Simulation summary

1. HfO$_{2}$ with a crystalline Ti$_{3}$V overlayer, with 2 O/nm² at the interface: r²SCAN with HSE06 band edges (remark: a learned potential made the glass; doubtful) Schottky barrier height for holes 4.379 eV
2. HfSiO$_{4}$ with a Co$_{3}$In overlayer: r²SCAN with HSE06 band edges (remark: a learned potential made the glass; doubtful) Schottky barrier height for holes 4.467 eV